Simulation summary

## Au1 Sb1 Te1 (space group #12)
r2SCAN results
density of states at the Fermi energy: 0.292 per eV per atom

## TiVMn3 (space group P4/nmm)
r2SCAN results
density of states at the Fermi energy: 0.64 per eV per atom

## Ca2 Ge3 Zn1 (space group #194)
r2SCAN results
density of states at the Fermi energy: 0.108 per eV per atom

## NiAs-type CoSb (space group #194)
r2SCAN results
density of states at the Fermi energy: 0.60 per eV per atom

## KBi (space group P4/mmm)
vdW-DF-cx results
density of states at the Fermi energy: 0.378 per eV per atom

## Co2 Mn1 P1 (space group #225)
r2SCAN results
density of states at the Fermi energy: 0.231 per eV per atom

## Al1 Pd1 Re1 Ti1 (space group #216)
r2SCAN results
density of states at the Fermi energy: 0.13 per eV per atom